Computed values

FeSe (Fm-3m); rev-vdW-DF2 (remark: not the ground state); unit cell volume: 131.9 Å³; number of formula units Z: 4
indium phosphide (P42/mnm); DFT (LDA); volume of the conventional unit cell (8 atoms): 208.2 Å³; volume per atom: 26.03 Å³
MgIn2S4 (Imma); r2SCAN0; cell volume (28 atoms): 612.9 Å³
strontium hafnium titanium oxide Sr2HfTiO6 (Pmm2); DFT-r2SCAN; volume of the unit cell: 130.9 Å³; number of formula units Z: 1; volume per atom: 13.09 Å³
calcium zinc sulfide CaZn3S4 (I-42m); DFT-r2SCAN; volume of the unit cell (Z = 2): 352.5 Å³
MgPd3Ga (Cmcm); DFT-r2SCAN; cell volume V (20 atoms): 296.6 Å³
MAX-phase V2GeC; BLYP; unit-cell volume: 99.84 Å³; number of formula units Z: 2
intermetallic FeGa2Al6 (P-62m); mBEEF; unit-cell volume: 139.3 Å³; number of formula units Z: 1; volume per atom: 15.48 Å³
Sc8AsSe4S3 (R-3m); DFT-r2SCAN; unit-cell volume (hexagonal axes): 931.2 Å³; number of atoms in the cell: 48
NbVW2Si2C6 (Cm); DFT-r2SCAN; volume of the conventional unit cell (24 atoms): 286.0 Å³
MgSbSe3 (R-3); SevenNet-0+D3(BJ) (machine-learned potential); cell volume (hexagonal axes, 30 atoms): 768.7 Å³
chromium arsenate (Cmcm); DFT-r2SCAN; volume of the conventional unit cell (Z = 4): 265.9 Å³; volume per atom: 11.08 Å³